Calculated properties

1. Ni1 O6 Rh1 Te1 [#102]: r2SCAN+U mean onsite force constant of the nickel atoms 236 N/m, mean onsite force constant of the rhodium atoms 567 N/m, mean onsite force constant of the tellurium atoms 531 N/m, mean onsite force constant of the oxygen atoms 236 N/m
2. Al1 O4 Pt1 [#109]: DFT-r2SCAN mean onsite force constant of the platinum atoms 774 N/m, mean onsite force constant of the aluminum atoms 258 N/m, mean onsite force constant of the oxygen atoms 289 N/m